DFT results

DFT (PBEsol) gives Na2AgInF6 (sodium silver indium fluoride) (Fm-3m) a conventional cell volume (Z = 4) of 674.8 Å³.

DFT (r2SCAN) gives Be3WN4 (I-42m) a conventional cell volume of 142.7 Å³ and a number of formula units Z of 2.

DFT (PBE) gives CdSnSSe (P4/mmm) a conventional cell volume of 97.00 Å³, a number of atoms in the cell of 4 and a volume per atom of 24.25 Å³.

DFT (PBE) gives SiSn (P3m1) a conventional cell volume of 167.2 Å³ and a number of atoms in the cell of 6.